When Ni2ReSn (Fm-3m) is calculated with LDA (remark: doubtful), the volume of the conventional unit cell (16 atoms) is 212.3 Å³.

When cubic AlAs is calculated with PBEsol+D3(BJ), the cell volume (8 atoms) is 178.9 Å³.

We ran r²SCAN on tetragonal WRhNi2 (P4/mmm, No. 123) and found that its unit-cell volume (4 atoms) is 50.16 Å³ and its volume per atom is 12.54 Å³.

When hexagonal CaI2 (P63mc, No. 186) is calculated with PBE+D3(BJ), the unit cell volume (6 atoms) is 237.0 Å³.

We ran MACE-MPA-0 (machine-learned potential) on tetragonal MnFeAl2 (P4/mmm, No. 123) and found that its unit cell volume is 49.77 Å³ and its number of atoms in the cell is 4.

We ran LDA on GeBi2Te4 (R3m) and found that its unit-cell volume (hexagonal axes) is 651.1 Å³ and its number of atoms in the cell is 21.

When rhombohedral Li8MgGe (R3m, No. 160) is calculated with GGA-PBE, the unit cell volume (hexagonal axes, 30 atoms) is 535.2 Å³.

We ran r²SCAN on wurtzite InP (P63mc, No. 186) and found that its unit cell volume is 102.6 Å³ and its number of formula units Z is 2.